DFT results

* bilayer with ZrSeS on top of WSTe: r2SCAN+rVV10 with HSE06 band edges (remark: unreliable, as it has next to no gap; this method failed a lab check: barrier for holes) valence band offset Ev(bottom layer) − Ev(top layer) 1.11 eV
* bilayer with BiOCl on top of MoSe2: r2SCAN+rVV10 with HSE06 band edges (remark: this method failed a lab check: barrier for holes) valence band offset Ev(bottom layer) − Ev(top layer) 2.55 eV
* ZrS2 on PtTeSe: r2SCAN+rVV10 with HSE06 band edges (remark: this method failed a lab check: barrier for holes) valence band offset Ev(bottom layer) − Ev(top layer) 1.27 eV
* bilayer with Mg(OH)2 on top of MoSSe: r2SCAN+rVV10 with HSE06 band edges (remark: this method failed a lab check: barrier for holes) valence band offset Ev(bottom layer) − Ev(top layer) 0.120 eV
* TeO2 on ZrNBr: r2SCAN+rVV10 with HSE06 band edges (remark: this method failed a lab check: barrier for holes) valence band offset Ev(bottom layer) − Ev(top layer) -0.393 eV
* bilayer with PdSe2 on top of PtSSe: r2SCAN+rVV10 with HSE06 band edges (remark: this method failed a lab check: barrier for holes) valence band offset Ev(bottom layer) − Ev(top layer) -0.034 eV
* bilayer with CdPSe3 on top of MoS2: r2SCAN+rVV10 with HSE06 band edges (remark: this method failed a lab check: barrier for holes) valence band offset Ev(bottom layer) − Ev(top layer) 0.013 eV
* bilayer with WTeS on top of MoTeSe: r2SCAN+rVV10 with HSE06 band edges (remark: this method failed a lab check: barrier for holes) valence band offset Ev(bottom layer) − Ev(top layer) 0.236 eV
* bilayer with WSe2 on top of MoTeS: r2SCAN+rVV10 with HSE06 band edges (remark: this method failed a lab check: barrier for holes) valence band offset Ev(bottom layer) − Ev(top layer) -0.946 eV
* bilayer with MoSeS on top of WSeS: r2SCAN+rVV10 with HSE06 band edges (remark: this method failed a lab check: barrier for holes) valence band offset Ev(bottom layer) − Ev(top layer) 0.367 eV
* bilayer with HfSe3 on top of MoS2: r2SCAN+rVV10 with HSE06 band edges (remark: this method failed a lab check: barrier for holes) valence band offset Ev(bottom layer) − Ev(top layer) -0.520 eV
* HgI2 on MgAl2Se4: r2SCAN+rVV10 with HSE06 band edges (remark: this method failed a lab check: barrier for holes) valence band offset Ev(bottom layer) − Ev(top layer) 1.09 eV
* bilayer with SnSe on top of MoSSe: r2SCAN+rVV10 with HSE06 band edges (remark: this method failed a lab check: barrier for holes) valence band offset Ev(bottom layer) − Ev(top layer) -0.810 eV
* bilayer with WTeSe on top of MgAl2Se4: r2SCAN+rVV10 with HSE06 band edges (remark: this method failed a lab check: barrier for holes) valence band offset Ev(bottom layer) − Ev(top layer) 0.011 eV
* bilayer with MoTeS on top of PtTeS: r2SCAN+rVV10 with HSE06 band edges (remark: this method failed a lab check: barrier for holes) valence band offset Ev(bottom layer) − Ev(top layer) -0.172 eV
* bilayer with HfSSe on top of PtTe2: r2SCAN+rVV10 with HSE06 band edges (remark: unreliable, as it has next to no gap; this method failed a lab check: barrier for holes) valence band offset Ev(bottom layer) − Ev(top layer) 1.40 eV